Simulation summary

[r²SCAN] Fe2Co (space group P4/mmm): magnetic moment = 7.35 μB per formula unit
[GGA-PBE] TiMn2B6 (space group R-3m) (remark: another spin order may be lower): magnetic moment = 3.70 μB/formula unit